| Formula | Space group | Theory | Result | measured |
|---|---|---|---|---|
| Fe-Zn compound Fe$_{5}$Zn$_{3}$ | #166 | DFT-r2SCAN | shear modulus of elasticity 47 GPa; modulus of elasticity 127 GPa | - |
| Ca-Mg-Ag compound Ca$_{3}$Mg$_{2}$Ag | #123 | DFT-r2SCAN | shear modulus of elasticity 13.5 GPa; modulus of elasticity 35.2 GPa; negative ratio of transverse to axial strain 0.30; D$_{calc}$ 2.63 g/cm³; bulk modulus (K) 29.6 GPa; A$_{U}$ 2.3 | - |
| Dy5(BO3)2F9 | C2/c | DFT-r2SCAN | shear modulus of elasticity 61.9 GPa; modulus of elasticity 161 GPa; negative ratio of transverse to axial strain 0.30; D$_{calc}$ 7.31 g/cm³; bulk modulus (K) 129 GPa; A$_{U}$ 0.48 | - |
| SbP2 | C2/m | r2SCAN+rVV10 | shear modulus of elasticity 15.3 GPa; modulus of elasticity 39.1 GPa; negative ratio of transverse to axial strain 0.28; D$_{calc}$ 4.12 g/cm³; bulk modulus (K) 23.0 GPa; A$_{U}$ 14 | - |
| Hf-Al compound Hf$_{4}$Al$_{3}$ | #191 | DFT-r2SCAN | shear modulus of elasticity 98.5 GPa; modulus of elasticity 233 GPa; negative ratio of transverse to axial strain 0.18; D$_{calc}$ 9.90 g/cm³; bulk modulus (K) 122 GPa; A$_{U}$ 0.05 | density = 9.844 g/cm³ (X-ray) |
| Ta$_{2}$WTe$_{6}$ (tantalum tungsten telluride) | #12 | r2SCAN+rVV10 | shear modulus of elasticity 24.5 GPa; modulus of elasticity 60.9 GPa; negative ratio of transverse to axial strain 0.24; D$_{calc}$ 9.13 g/cm³; bulk modulus (K) 32.6 GPa; A$_{U}$ 3.3 | - |
| RuP4 | C2/c | DFT-r2SCAN | shear modulus of elasticity 114 GPa; modulus of elasticity 276 GPa | - |
| CuBeGaSe3 | Cm | DFT-r2SCAN | shear modulus of elasticity 38 GPa; modulus of elasticity 97 GPa | - |